Calculated properties

Within CHGNet 0.3.0 (machine-learned potential), B2 MgY [Pm3̄m] (+2.4% uniaxial strain parallel to [110]) is found to have a lowest optical phonon at the zone centre (negative if imaginary) of 144.4 cm⁻¹.
Within GGA-PBE, δ′-niobium nitride ((0001) plane strained biaxially by -2%) is found to have a lowest optical phonon at the zone centre (negative if imaginary) of 183.9 cm⁻¹.
rhombohedral Al4C3 [R-3m] (+1% biaxial strain in the (0001) plane) was studied in GGA-PBEsol, where its lowest optical phonon at the zone centre (negative if imaginary) equals 168.6 cm⁻¹, its mean electronic relative permittivity equals 8.187 and its long-wavelength refractive index (mean over directions) equals 2.861. When unstrained Al4C3 (R-3m) is measured, the refractive index is 2.7 (at 589 nm, single value).
Within GGA-PBEsol, CsCl-type ruthenium monosilicide (-0.75% uniaxial strain parallel to [110]) is found to have a lowest optical phonon at the zone centre (negative if imaginary) of 222.0 cm⁻¹.
Within GGA-PBEsol, rhombohedral NaAs₃ [R3̄m] is found to have a lowest optical phonon at the zone centre (negative if imaginary) of -86.55 cm⁻¹.
tetragonal WSiC₂ [P4̄m2] was studied in GGA-PBEsol, where its lowest optical phonon at the zone centre (negative if imaginary) equals 16.79 cm⁻¹.
tetragonal AgZn₂ [I4/mcm] was studied in SevenNet-0 (machine-learned potential), where its lowest optical phonon at the zone centre (negative if imaginary) equals -42.98 cm⁻¹.
Within GGA-PBEsol, HfVN2 [R3m] is found to have a lowest optical phonon at the zone centre (negative if imaginary) of 125.5 cm⁻¹.
cubic RuCu₂Al [F4̄3m] was studied in MACE-MPA-0 (machine-learned potential), where its lowest optical phonon at the zone centre (negative if imaginary) equals 160.8 cm⁻¹.
Within PET-OMat-S (machine-learned potential), wurtzite zinc sulfide (+0.5% uniaxial strain parallel to [0001]) is found to have a lowest optical phonon at the zone centre (negative if imaginary) of 75.78 cm⁻¹.
monoclinic Ga₃PAs₂ [Cm] (-2% uniaxial strain parallel to [010]) was studied in GFN1-xTB (tight binding), where its lowest optical phonon at the zone centre (negative if imaginary) equals 53.47 cm⁻¹.
tetragonal TiTaRu₂ [P4/mmm] was studied in MACE-MPA-0 (machine-learned potential), where its lowest optical phonon at the zone centre (negative if imaginary) equals 99.43 cm⁻¹.